Compound	Space group	System	Theory	Remark	Result
C<sub>4</sub>H<sub>7</sub>LiO<sub>2</sub>	P2<sub>1</sub>/c	-	r2SCAN and r2SCAN+rVV10	-	static dielectric constant 3
a-O0.5714In0.1429Ga0.1429Zn0.1429	-	F on the O site, average over sites, Fermi level at the valence band maximum, referenced to the F2 and O2 molecules	DFT (r2SCAN)	the same calculation in HSE06 failed its lab check; a learned potential made the glass	formation energy (charge +1) -2.50 eV
La<sub>2</sub>SeS	P4/mmm	-	DFT (r2SCAN)	-	density of states within about 0.4 eV of the Fermi level 0.528 states/eV per atom; highest zone-centre vibration of the computed cell 226.6 cm⁻¹; energy of mixing from LaS and LaSe in the Fm-3m structure 19.47 meV/atom
chalcopyrite ZnSnP<sub>2</sub>	-	ε_[001] = +1.6%, uniaxial	PET-OMat-S (machine-learned potential)	-	energy relative to the unstrained cell 1.364 meV/atom; uniaxial stress, positive in tension 1.165 GPa
GeTc<sub>2</sub>O<sub>6</sub>	Pbcn	(1 0 0) surface	DFT (r2SCAN)	-	surface energy 1.4 J/m²
Sr2LaMoO6	P21/c	-	r2SCAN+U	-	energy above hull 47 meV/atom; density 5.64 g/cm³
Mn<sub>4</sub>BC	Pbcm	(2,2) superlattice	DFT (PBEsol)	-	density of states within about 0.4 eV of the Fermi level 1.118 states/eV per atom
Ac<sub>3</sub>As<sub>2</sub>Se	Immm	-	r2SCAN+rVV10	-	states at the Fermi level 0.29 per eV per atom